Within DFT (r2SCAN), Sr2ZnMoO6 [I4/m] (at 300 K) is found to have a constant-volume volumetric heat capacity ρc_v of 2.71 MJ/(m³ K) and a third-order force as a percentage of the second-order force for classical thermal displacements of 15.
Within DFT (r2SCAN), VCu3O6 [Cmc21] (temperature: 300 K) is found to have a constant-volume volumetric heat capacity ρc_v of 2.50 MJ/(m³ K).
Within DFT (r2SCAN), magnesium dimolybdate [P21/c] (temperature: 300 K) is found to have a constant-volume volumetric heat capacity ρc_v of 1.91 MJ/(m³ K).
Within DFT (r2SCAN), Tc2SrO8 [R-3] (temperature: 300 K) is found to have a constant-volume volumetric heat capacity ρc_v of 1.89 MJ/(m³ K).
VAgCaO4 [Pnma] (temperature: 300 K) was studied in DFT (r2SCAN), where its constant-volume volumetric heat capacity ρc_v equals 2.35 MJ/(m³ K).
Within DFT (r2SCAN), CaCsP3O9 [Pnma] (temperature: 300 K) is found to have a constant-volume volumetric heat capacity ρc_v of 1.59 MJ/(m³ K).
Mg3Si9B36C [R3m] (temperature: 600 K) was studied in DFT (r2SCAN), where its constant-volume volumetric heat capacity ρc_v equals 3.48 MJ/(m³ K).
Within r²SCAN+U, CaCrSi4O10 [P4/ncc] (at 300 K) is found to have a constant-volume volumetric heat capacity ρc_v of 2.07 MJ/(m³ K).
Within DFT (r2SCAN), KAlP4O12 [C2/m] (at 300 K) is found to have a constant-volume volumetric heat capacity ρc_v of 1.82 MJ/(m³ K).